Calculated properties

At the r2SCAN level, Y2PdGa [P4/mmm] shows an energy above hull of 71 meV/atom, a cohesive energy of 4.57 eV/atom, a states at Fermi level of 0.54 per eV per atom, an unenhanced Sommerfeld coefficient of 5.12 mJ/(mol K²) and a density of 6.64 g/cm³.